DFT results

1. VNi3P3 (Pnma): r²SCAN+rVV10 density ρ 6.21 g/cc, energy relative to the most stable decomposition products 83 meV/atom, cohesive energy per atom 4.90 eV per atom, density of states at the Fermi level 0.29 per eV per atom